Calculated properties

compound	symmetry	case	functional	remark	electronic DOS in a window of about ±0.4 eV centered on the Fermi energy [states/eV per atom]
V10Si6C	P-31m	tungsten replacing vanadium (site 3 of 3), 1 out of 20	r2SCAN meta-GGA	-	0.657
hcp silver	-	niobium on a lattice site, 1 out of 36	r2SCAN+SOC	doubtful	0.368